First-principles data

Q: What does r2SCAN+rVV10 give for amorphous Si61La34Al5 oxynitride with 19% N (remark: a learned potential made the glass; this method failed its lab check; its conductivities tend to be low)?
A: The κAF at 600 K is 0.814 W/(m K).

Task: estimate the r2SCAN+rVV10 result for Ba3SrBr8 (space group I4/mmm).
Answer: basal-plane hole effective mass 1.0 m_0 and mh* (∥ c) 0.96 m_0